- LiY2AuO2Te2 (P-4m2), +2.4% strain applied along the [100] axis: DFT (PBEsol) E_strained − E_unstrained 3.804 meV/atom, stress along the uniaxial loading direction (positive for tension) 2.632 GPa
- CaMg5As4 (P-3m1), -1.5% biaxial strain in the (10-10) plane: DFT (r2SCAN) E_strained − E_unstrained 3.301 meV/atom, mean in-plane stress (negative in compression) -1.628 GPa
- γ-GaSe (R3m), +0.8% strain applied along the [1-100] axis: PET-OMat-S+D3(BJ) (machine-learned potential) E_strained − E_unstrained 0.404 meV/atom, stress along the uniaxial loading direction (positive for tension) 0.655 GPa
- chalcopyrite MgSiN2 (I-42d), +4.5% uniaxial strain along [110]: DFT (PBEsol) E_strained − E_unstrained 10.99 meV/atom, stress along the uniaxial loading direction (positive for tension) 7.295 GPa
- In4GaP2Sb3 (R3m), +2% biaxial strain in the (0001) plane, other dimensions held: DFT (r2SCAN) E_strained − E_unstrained 9.045 meV/atom, mean in-plane stress (negative in compression) 2.292 GPa
- Pb4SnSTe4 (I4/mmm), ε = -2.4% along [001], all other strain components zero: DFT (r2SCAN) E_strained − E_unstrained 7.676 meV/atom, stress along the uniaxial loading direction (positive for tension) -3.244 GPa
- Ba2Bi2O5 (Ima2), -3% equibiaxial strain in (001): PET-OMat-S (machine-learned potential) E_strained − E_unstrained 14.34 meV/atom, mean in-plane stress (negative in compression) -3.763 GPa
- HfSnPt2Se8 (P2/m), -1.2% strain applied along the [100] axis: r2SCAN+D3(BJ) E_strained − E_unstrained 1.086 meV/atom, stress along the uniaxial loading direction (positive for tension) -1.194 GPa
- Sr2Fe2OS2Cl2 (I4/mmm), -1% uniaxial strain along [001]: MACE-MPA-0 (machine-learned potential) E_strained − E_unstrained 0.441 meV/atom, stress along the uniaxial loading direction (positive for tension) -0.657 GPa
- Co7Ag (Fmm2), +3% biaxial strain parallel to (001), zero out-of-plane strain: EAM (force field) E_strained − E_unstrained 23.48 meV/atom, mean in-plane stress (negative in compression) 9.689 GPa
- Mg4IrPtAl2 (P-6m2), +1% biaxial strain in the (0001) plane: DFT (PBEsol) (remark: doubtful) E_strained − E_unstrained 2.681 meV/atom
- ordered Si0.5Sn0.5 (P63mc), +3% biaxial strain parallel to (0001), zero out-of-plane strain: DFT (r2SCAN) E_strained − E_unstrained 23.17 meV/atom, mean in-plane stress (negative in compression) 4.254 GPa